DFT results

TiP<sub>4</sub>O<sub>12</sub> (space group C2/c) by r2SCAN meta-GGA -> formation energy -2.43 eV/atom
Mn<sub>2</sub>Fe(PO<sub>4</sub>)<sub>3</sub> (space group C2/c) by r2SCAN+U -> Bader partial charge averaged over Mn sites 1.97 e, Bader partial charge averaged over Fe sites 2.03 e, Bader partial charge averaged over P sites 3.90 e, Bader partial charge averaged over O sites -1.47 e
InGaZnO<sub>4</sub> (space group P2/m), silicon-vacancy pair (SiGa–VIn), alloy with ordered site occupancy by r2SCAN meta-GGA (remark: Si_Ga–v_In can rearrange into a lower defect) -> double acceptor level (-/2-) above E<sub>v</sub> 0.45 eV
NaC<sub>2</sub>O<sub>3</sub>N<sub>2</sub>H<sub>3</sub> (space group P2<sub>1</sub>/m) by r2SCAN meta-GGA -> m<sub>h</sub>* (5° from c) 1.3 mₑ, b-axis hole effective mass 2.3 mₑ, effective mass of holes at 5° to the bc-plane normal 4.3 mₑ
NiAl/GaN(0001) by r2SCAN meta-GGA -> interface energy per unit area -0.04 J m-2
Y<sub>6</sub>Ge<sub>2</sub>PSe<sub>3</sub> (space group C2/m) by r2SCAN meta-GGA -> reflectivity at 450 nm 31 %, reflectivity at 550 nm 32 %, reflectivity at 633 nm 35 %, reflectivity at 650 nm 35 %
IrH<sub>7</sub>F<sub>12</sub> (space group C2/m) by r2SCAN+rVV10 -> shortest H–F distance 0.98 Å, shortest Ir–F distance 1.87 Å
AuPuBr<sub>6</sub> (space group C2/m) by r2SCAN+rVV10 shifted to the HSE06 gap -> calculated absorption onset relative to the band gap 0.18 eV, absorption coefficient at 589 nm from direct transitions 3.3 per μm, ideal solar cell efficiency η (thickness L = 0.5 μm, direct absorption) 25.8 %